Calculated properties

Q: What does r2SCAN give for monoclinic Ni5O4(AsO4)2 in No. 12?
A: The stabilisation of the most favourable collinear or non-collinear magnetic structure with respect to FM is 17 meV per magnetic atom.